First-principles data

compound, functional, remark, minimum thermal conductivity at 300 K (Cahill-Pohl model) [W/mK], glass-limit thermal conductivity from Cahill's formula for T ≫ ΘD [W/mK], vL [km/s], shear-wave velocity VS [km/s]
amorphous Ti80Zr20 oxide, r2SCAN+rVV10, a learned potential made the glass, 1.2, 1.4, 6.39, 3.36